First-principles data

Within r²SCAN, the calcium copper gallium sulfide CaCu₂GaS₄ [I4̄2m, tetragonal] is found to have a Fermi-level DOS projected onto Ca 3d orbitals (per eV per Ca atom) of 0.033, a Fermi-level DOS projected onto Cu 3d orbitals (per eV per Cu atom) of 0.52, a Fermi-level DOS projected onto Ga 4s orbitals (per eV per Ga atom) of 0.004, a Fermi-level DOS projected onto Ga 4p orbitals (per eV per Ga atom) of 0.031 and a Fermi-level DOS projected onto S 3p orbitals (per eV per S atom) of 0.31. Within r²SCAN+rVV10, YTe2 [Immm] is found to have a Bader partial charge averaged over Y sites of 1.81 e and a Bader partial charge averaged over Te sites of -0.90 e. Within HSE, the yttrium scandium oxide Y₃ScO₆ [Cmc2₁, orthorhombic] is found to have a calculated smallest valence-to-conduction band separation at the same k-point of 5.39 eV and a calculated SOC-corrected band gap of 5.39 eV. Within rSCAN, Al₈As₃PSb₄ [C2, monoclinic] (remark: doubtful: it includes the strain energy of another functional's geometry) is found to have a mixing energy relative to Al₂AsSb and Al₂PSb in the I4̄2d structure of 1.397 meV/atom.